r²SCAN gives BaCaLa2Ni (P4/mmm) a volume of 37.5 Å³/atom.

GGA-PBEsol predicts that ScGaAl2N4 (P3m1) (pressurized to 1.5 GPa) has a lowest optical phonon at the zone centre (negative if imaginary) of 111.3 cm⁻¹, a mean lattice thermal conductivity at 300 K of 69.65 W/(m K), a lattice thermal conductivity across the c axis at 300 K of 88.82 W/(m K), a lattice thermal conductivity along the c axis at 300 K of 31.30 W/(m K) and a mean lattice thermal conductivity at 300 K with a single isotope of each element of 71.23 W/(m K).

rigid-ion Morse (force field) predicts that LiNbO3-type ZnSnO3 (R3c) (+4.5% uniaxial strain along [1-100]) has an energy relative to the unstrained cell of 16.06 meV/atom and a uniaxial stress, positive in tension of 10.19 GPa.

HSE predicts that a N interstitial in a-Al-N (50 at.% N, balance Al) (averaged over sites) (remark: this method missed its lab check in oxides; a learned potential made the glass; only 3 of 6 sites gave a value) has a vertical level above valence band (charge -2 to -1) of 0.59 eV and a vertical level below conduction band (charge -2 to -1) of 2.93 eV.

r²SCAN predicts that BaCa2Zn3 (P4/mmm) has a states at the Fermi level of 0.71 per eV per atom.

r²SCAN predicts that Pd5Au4Zn (P4/mmm) has a shear modulus of 38.5 GPa, a Young's modulus of 107 GPa, a Poisson ratio of 0.39, a density of 14.6 g/cm³, a hydrostatic bulk modulus of 166 GPa and a universal anisotropy index of 3.5.

r²SCAN gives SrPtIrO6 (P312) (at 300 K) a cubic forces at classical thermal displacements percent of harmonic of 15, a four phonon percent of heat carrying phonons scattering of 6 and a tunnelling percent of conductivity of 1.

r2SCAN+rVV10 predicts that Ca6PtAs2 (P-62m) has a net spin moment (with spin-orbit coupling) of 0.50 μB per formula unit.

HSE gives K2NiCl4 (I4/mmm) a computed least direct gap of 4.23 eV.

LDA predicts that Sn2PbSi (P-6m2) ([0001] axis strained uniaxially by -3%) (remark: doubtful) has a density of states within about 0.2 eV of the Fermi level of 0.190 states/eV per atom.

HSE gives Fe2Pt3Ni (C2/m) a density of states within about 0.2 eV of the Fermi level of 0.254 states/eV per atom, a spin polarisation near the Fermi level of -31.73 % and a largest spin moment on one atom of 3.677 μB.

r²SCAN predicts that BaBi7Ti6O24 (P1) has a bulk over shear modulus of 1.61, a longitudinal sound speed of 4.56 km/s, a transverse sound speed of 2.66 km/s, a mean sound speed of 2.95 km/s, a Debye temperature of 372 K and a minimum lattice thermal conductivity of 0.99 W/(m K).

r2SCAN, with independent particles gives Co2FeSi (Fm-3m) a film's extinction coefficient k at 365 nm of 2.71 and a film's refractive index n at 365 nm of 2.59.

r²SCAN predicts that Sr2NiRh3 (R-3m) has a states at the Fermi level per eV per atom of its element (Sr 4d) of 0.14, a states at the Fermi level per eV per atom of its element (Ni 3d) of 0.66 and a states at the Fermi level per eV per atom of its element (Rh 4d) of 1.26.

r²SCAN predicts that NbMnCo2 (Fm-3m) has a colour CIELAB (L*) of 78, a colour CIELAB (a*) of 0.00, a colour CIELAB (b*) of -5 and a colour CIELAB (C*) of 5.

r²SCAN predicts that Nb4MoFe (P4/mmm) has a plasma frequency of 5.14 eV, a rms Fermi velocity of 4.91 ×10⁵ m/s, a resistivity times mean free path of 10.4 ×10⁻¹⁶ Ω m², a lowest plasma frequency of 3.65 eV, a highest plasma frequency of 5.74 eV and a resistivity times mean free path along best axis of 8.31 ×10⁻¹⁶ Ω m².

r²SCAN predicts that Zr3MnN (Cmcm) has a states at the Fermi level per eV per atom of its element (Zr 4d) of 0.77, a states at the Fermi level per eV per atom of its element (Mn 3d) of 0.65 and a states at the Fermi level per eV per atom of its element (N 2p) of 0.069.

r2SCANh predicts that CuMg23Cd7InO32 (Cm) has a computed band gap of 1.05 eV.

r2SCAN + SOC gives C12H2AgBr2N4 (P-1) (remark: The undoped crystal's own electrons and holes change the coefficient by 10 μV/K or more up to 10¹⁸ per cm³ at 300 K, up to 10²⁰ at 600 K and up to 10²⁰ at 900 K, and the second set's often at heavier doping and lower temperature too. Those values hang on the gap, and on giving electrons and holes the same relaxation time. r2SCAN usually makes a gap too narrow. HSE06 gives these bands a gap of 0.55 eV) a undoped conductivity over relaxation time (third, 300 K) of 0.0039 ×10¹⁸ per Ω m s, a undoped conductivity over relaxation time (third, 600 K) of 0.17 ×10¹⁸ per Ω m s and a undoped conductivity over relaxation time (third, 900 K) of 0.57 ×10¹⁸ per Ω m s.

r2SCAN+rVV10 gives DyCo(CN)6·4H2O (Cmcm) an elastic constant (C11) of 69.1 GPa, an elastic constant (C12) of 28.3 GPa, an elastic constant (C13) of 40.9 GPa, an elastic constant (C22) of 53.2 GPa, an elastic constant (C23) of 35.7 GPa and an elastic constant (C33) of 67.3 GPa.

MACE-MPA-0 (machine-learned potential) gives the (100) surface of BaPdGe3 (I4mm) (4.5 Å film) a surface energy of 0.59 J/m2.

r²SCAN predicts that Mg3CdSe4 (P-43m) has an electronic permittivity by r2SCAN of 4.69.

r²SCAN predicts that Pr2Be2GeO7 (P-421m) (T/K = 300) has a lattice thermal conductivity within one 100 nm grain (a) of 4.3 W/(m K), a lattice thermal conductivity within one 100 nm grain (b) of 4.3 W/(m K) and a lattice thermal conductivity within one 100 nm grain (c) of 3.9 W/(m K).

r²SCAN gives the 193Ir Mössbauer spectrum of Mg8Ir2Ag (C2/m) an isomer shift against Ir metal (Ir) of 0.53 mm/s.